Simulation summary

At the r2SCAN meta-GGA level, rock-salt ZrN (Fm-3m) shows a volume of the unit cell (Z = 4) of 96.45 Å³.
According to OFR2, TaWNb₄ (Cmmm, no. 65) has a volume of the unit cell of 207.3 Å³, a number of atoms in the cell of 12 and a volume per atom of 17.28 Å³.